Simulation summary

In2AlAs2Sb (I-4m2) | r2SCAN+D3(BJ) | cell volume V: 336.6 Å³ | number of formula units Z: 2
Sc3AlN4 (P2/c) | PET-OMAD-S (machine-learned potential) | unit-cell volume: 167.7 Å³ | number of atoms in the cell: 16
L21 Co2HfAl | r²SCAN | volume of the conventional unit cell (16 atoms): 218.6 Å³
Hf13Pd13Be4Sn12 (R3) | r²SCAN | cell volume (hexagonal axes, Z = 3): 2480 Å³
LaRhTeO6 (P-31c) | r²SCAN | unit cell volume: 247.0 Å³ | number of formula units Z: 2
IrCo2Si6 (Immm) | PBEsol | conventional cell volume: 240.4 Å³ | number of atoms in the cell: 18
Nb3C2 (P4/mbm) | PBEsol | conventional cell volume (Z = 2): 118.4 Å³
hexagonal PtSn | PBEsol | cell volume (4 atoms): 80.19 Å³
NiW (P4/mmm) | PET-OMat-S (machine-learned potential) | cell volume V: 26.74 Å³ | number of formula units Z: 1
Cu2HgGeS2Te2 (C2) | r²SCAN | volume of the unit cell (16 atoms): 384.2 Å³
Mg2RhSb (Fm-3m) | r²SCAN | unit cell volume (Z = 4): 292.3 Å³
Sc4Sb2O (I4/mmm) | MACE-MPA-0 (machine-learned potential) | cell volume: 280.2 Å³ | number of formula units Z: 2